Simulation summary

According to r2SCAN+U, CoP2O7 (space group P21) has a total magnetic moment per atom of 0.0 μB/atom. At the r2SCAN level, Mo5Ta2Ti5 (space group C2/m) shows a Fermi-level DOS including spin-orbit effects of 1.22 per eV per atom.